DFT results

At the r2SCAN+rVV10 level, triclinic BiMoO₃ in No. 2 shows a total spin moment per formula unit of 0.00 μB.

At the r2SCAN meta-GGA level, monoclinic Mn₂CrCo₆Ge₃ in No. 12 (remark: another spin order may be lower) shows a magnetic moment of 14.00 μB per formula unit.

At the r2SCAN meta-GGA level, tetragonal Ba₃I₂F₄ in No. 139 shows a net magnetic moment of 0.00 μB per formula unit.

According to r2SCAN+rVV10, rhombohedral Hf₆C₅Sb₂ in No. 166 has a total spin moment of 0.00 μB per formula unit.

At the r2SCAN meta-GGA level, tetragonal Sc₂CoIn in No. 123 (remark: the magnetic order is undecided) shows a total spin moment per formula unit of 1.01 μB.

According to HSE12, tetragonal Cs₂IrClBr₅ in No. 107 (remark: another spin order may be lower) has a net moment per formula unit of 1.00 μB.

At the r2SCAN+U level, orthorhombic MnPdF₄ in No. 65 shows a magnetic moment per formula unit of 3.0 μB.

According to r2SCAN+rVV10, MgHgSe2 in Pmn21 has a total magnetic moment of 0.00 μB per formula unit.